{"formula": "rutile chromium dioxide", "case": "face: (0 0 1)", "xc": "r²SCAN, with faces that a learned potential relaxed and DFT didn't", "formation energy of a 5 nm nanoparticle from MLIP-relaxed slabs (no DFT relaxation) [eV/atom]": -2.098}
{"formula": "cubic Ti6AuZn", "sg": "Pm-3", "xc": "r²SCAN+rVV10, with faces that a learned potential relaxed and DFT didn't", "formation energy of a 5 nm nanoparticle from MLIP-relaxed slabs (no DFT relaxation) [eV/atom]": 0.032}